Simulation summary

According to MS2, K2S (space group #225) has a conventional cell volume of 402.6 Å³ and a number of formula units Z of 4.
At the DFT (r2SCAN) level, SrMg2Ir (space group Cmcm) shows a conventional cell volume of 387.0 Å³ and a number of atoms in the cell of 16.
At the rigid-ion Morse (force field) level, ordered Ge0.5Si0.5O2 (space group #14) shows a conventional cell volume (12 atoms) of 106.5 Å³ and a volume per atom of 8.876 Å³.
At the DFT-PBEsol level, BaCuGaP2 (space group #119) shows a conventional cell volume of 197.1 Å³ and a number of formula units Z of 2.
According to DFT (LDA), CrSi (space group #198) has a conventional cell volume (8 atoms) of 92.00 Å³ and a volume per atom of 11.50 Å³.
According to DFT (r2SCAN), CsRb5Au4I2 (space group #5) has a conventional cell volume of 1110 Å³ and a number of formula units Z of 2.
At the DFT (r2SCAN) level, Er4Ni13C4 (space group #65) shows a conventional cell volume of 522.9 Å³ and a number of formula units Z of 2.
According to r2SCAN+rVV10, TiMnS4 (space group #10) has a conventional cell volume of 115.3 Å³ and a number of formula units Z of 1.
According to DFT (r2SCAN), CsPb3O6 (space group #162) has a conventional cell volume of 225.4 Å³ and a number of formula units Z of 1.
At the DFT (r2SCAN) level, HgAsO3 (space group #162) shows a conventional cell volume of 157.1 Å³, a number of formula units Z of 2 and a volume per atom of 15.71 Å³.
At the PBEsol+D3(BJ) level, antiperovskite Na3SeH shows a conventional cell volume of 84.98 Å³ and a number of atoms in the cell of 5.
At the GFN1-xTB (tight binding) level, SiC (space group P-6m2) shows a conventional cell volume of 19.55 Å³ and a number of formula units Z of 1.